Computed values

According to r²SCAN, Sc8PSe3S3 (space group R-3m, No. 166) has an Im ε_inter at ħω = 0.5 eV of 68, an Im ε_inter at ħω = 0.75 eV of 30, an Im ε_inter at ħω = 1 eV of 22, an Im ε_inter at ħω = 1.25 eV of 16, an Im ε_inter at ħω = 1.5 eV of 15 and an Im ε_inter at ħω = 2 eV of 8.0.

At the r²SCAN level, PdAuTeO6 (space group C2/c, No. 15) shows a mean phonon frequency ⟨ω⟩ for Pd atoms of 262 cm-1, a mean phonon frequency ⟨ω⟩ for Au atoms of 114 cm-1, a mean phonon frequency ⟨ω⟩ for Te atoms of 235 cm-1 and a mean phonon frequency ⟨ω⟩ for O atoms of 448 cm-1.

At the HSE06 level, K3Os(SO2)(CN)4·H2O (space group P-1) shows a theoretical smallest valence-to-conduction band separation at the same k-point of 3.45 eV, a theoretical band-gap energy (incl. SOC) of 3.35 eV and a theoretical min. direct gap (incl. SOC) of 3.35 eV.

At the HSE06 level, thortveitite-type Mg2As2O7 (space group C2/m) shows a theoretical electronic band gap of 5.52 eV.

According to r²SCAN, MoAs2 (space group C2/m, No. 12) (remark: metallic, and in good metals electrons carry most of the heat) has an electronic thermal conductivity LσT at 300 K (Wiedemann–Franz) of 12 W m-1 K-1, a ratio of bulk modulus to shear modulus of 1.57, a speed of longitudinal sound waves of 5.87 km s⁻¹, a S-wave velocity VS of 3.45 km s⁻¹, an average speed of sound of 3.82 km s⁻¹, a Debye temperature θD of 443 K and a minimum lattice thermal conductivity of 1.1 W m-1 K-1.

At the r2SCAN with HSE06 band edges level, hydrogen in an interstitial position (H_{i}) in B4C (space group Cm, No. 8) (in the growth environment that most promotes this defect) shows a formation energy (charge +1, Fermi level at VBM) of 0.52 eV, a formation energy (charge 0, Fermi level at VBM) of 3.51 eV and a formation energy (charge -1, Fermi level at VBM) of 5.23 eV.

At the r²SCAN level, Sr2CaWN4 (space group Pmn21, No. 31) shows an average LO phonon energy of 54 meV.

According to r²SCAN, Au8Ga2Sn (space group C2/m) has a 5d orbital population per Au atom (occupied states) of 9.7, an occupied Au 5d band centre relative to EF of -4.58 eV, a 4s orbital population per Ga atom (occupied states) of 1.4, an occupied Ga 4s band centre relative to EF of -6.55 eV, a 4p orbital population per Ga atom (occupied states) of 2.2 and an occupied Ga 4p band centre relative to EF of -4.14 eV.

At the r²SCAN level, Co3InGe2 (space group P6/mmm, No. 191) shows a density of electronic states at εF of 0.33 per eV per atom.

According to HSE06, the As2O3 (30-1) surface (space group P21, No. 4) (O-terminated, with O and AsO beneath, from the bulk band edges) has an E_vac − E_CBM of 2.25 eV.

According to HISS, the Ti5TaRu6 (001) surface (space group Immm, No. 71) (13.0 Å thick) has a WF of 4.63 eV.

According to r2SCAN+rVV10, C6Cl10 (space group P21/c, No. 14) has a 2p orbital population per C atom (occupied states) of 2.7, a 3p orbital population per Cl atom (occupied states) of 5.0 and a centre of gravity of the occupied Cl 3p states with respect to the top of the valence band of -3.21 eV.

At the HSE06 level, Ga on Sn's site in CuAlSnSe4 (space group I-4) shows an E(0/1−) - E_VBM of 0.07 eV and an E_CBM - E(0/1−) of 1.52 eV.

At the MACE-MPA-0 (machine-learned potential) level, Cr2FePtNi2 (space group P4mm, No. 99) shows a B0 of 170 GPa.

According to HSE06, the RuNi4Ga5 (110) surface (space group P4/mmm, No. 123) (4.2 Å thick) has a theoretical electronic band gap of 0.00 eV.

According to rVV10, C5H10N2NiO8 (space group P-1, No. 2) (4 GPa) (remark: doubtful: the cell isn't fully relaxed) has a magnetization M of 0.08 μ_B/atom.

According to r2SCAN+rVV10, a RhSi(110)/ZnF2(110) junction, coincidence cell 2 (remark: this method failed a lab check: work of separation) has an ideal work of separation (W_sep) of 0.745 J m-2.

According to HSE06, NaTlWF6 (space group P-31c, No. 163) has a size of the largest magnetic moment inside any tungsten atomic sphere of 0.95 Bohr magnetons.

At the r2SCAN+rVV10 level, Ca2Ni (space group C2/m, No. 12) shows a nickel site moment of 0.12 Bohr magnetons.

According to HSE06, ordered Rb2S0.5Se0.5 (space group P4/mmm, No. 123) (-1% equibiaxial strain in (001)) has a lowest Γ-point phonon frequency excluding acoustic modes (imaginary reported as negative) of 47.03 cm-1.

At the r²SCAN level, Sc5HfN6 (space group C2/m) shows a density of states at the Fermi level with spin-orbit coupling of 0.13 per eV per atom and a cohesion energy calculated with SO coupling of 6.76 eV atom⁻¹.

According to r²SCAN, AgScV2Te4 (space group Pmna, No. 53) has a maximum atomic magnetic moment μ_max of 2.56 Bohr magnetons, a magnetisation μ0M of 0.00 T and an energy by which FM order is favored over the best competing order of -110 meV per magnetic atom.

At the HSE06 level, antisite lanthanum on the vanadium sublattice (La_{V}) in LaV3O9 (space group P21/m, No. 11) (2e (0.74, 0.25, 0.35)) shows an E(0/2−) - E_VBM of 2.07 eV and an E_CBM - E(0/2−) of 2.13 eV.

According to PBEsol+DMFT, HfFe2In (space group P4/mmm, No. 123) has a max. long-lived d moment (PM state) of 0.658 Bohr magnetons, a largest instantaneous d-shell moment m_inst of 1.814 Bohr magnetons and a ratio of the quasiparticle effective mass to the band mass of 1.956.

According to r2SCAN with HSE06 band edges, aluminum replacing silicon (Al_{Si}) in cubic Mg2Si has an E(0/1−) - E_VBM of 0.11 eV and an E_CBM - E(0/1−) of 0.45 eV.

According to r²SCAN, RhPt6Ga (space group Fmmm, No. 69) has a mean Bader charge on rhodium atoms of 0.14 e, a mean Bader charge on platinum atoms of -0.18 e and a mean Bader charge on gallium atoms of 0.96 e.

At the r²SCAN level, Rb2Li14Pb3O14 (space group Immm, No. 71) shows a mean on-site force constant Φii of Rb of 35 N/m, a mean on-site force constant Φii of Li of 87 N/m, a mean on-site force constant Φii of Pb of 355 N/m and a mean on-site force constant Φii of O of 149 N/m.

According to r²SCAN, YSc2 (space group Cmcm) has a density of electronic states at εF of 0.88 per eV per atom.

At the MEAM (force field) level, D03-ordered Fe3Al (ε_biax = +3.6% in the (111) plane, all other strains zero) shows a lowest Γ-point phonon frequency excluding acoustic modes (imaginary reported as negative) of 199.9 cm-1.

According to r²SCAN, InGaTe2 (space group I222) (remark: doubtful: it includes the strain energy of another functional's geometry) has a ΔEf of -0.29 eV atom⁻¹.

According to r2SCAN+rVV10, SrPbCdCl6 (space group P42nm) has an E_hull of 71 meV per atom, a cohesive energy per atom of 3.45 eV atom⁻¹, a theoretical density of 3.80 g cm⁻³ and a DFT+SOC formation energy of -1.835 eV atom⁻¹.

At the r²SCAN level, Sc2NiSi2 (space group P4/mbm, No. 127) shows a cell volume per atom of 15.9 Å^3/atom.